First-principles data

LiSrBO$_{3}$ (space group No. 14)
functional: SevenNet-0 (machine-learned potential)
E$_{form}$: -2.69 eV per atom